Se8 Sn2 Zr3 in C2/m, vanadium substituting for Zr, 4h position, fractional coordinates 0, 0.26, 0.5
functional: r2SCAN+rVV10 with HSE06 band edges
remark: further charges may be stable
emission width at 300 K (hole capture at charge -2): 0.26 eV

Ba1 La2 O5 Pd1 in P4/mbm, point defect N(O), on the crystallographic 8k site with (x, y, z) = (0.36, 0.86, 0.24)
functional: r2SCAN with HSE06 band edges
emission width at 300 K (electron capture at charge 0): 0.53 eV

Al4 Ca1 S7 in Pmn21, point defect Tb(Ca)
functional: r2SCAN with HSE06 band edges
emission width at 300 K (hole capture at charge 0): 0.31 eV

KLaTe2 in R-3m, Zr on La's site
functional: r2SCAN+rVV10 with HSE06 band edges
remark: further charges may be stable
emission width at 300 K (hole capture at charge 0): 0.27 eV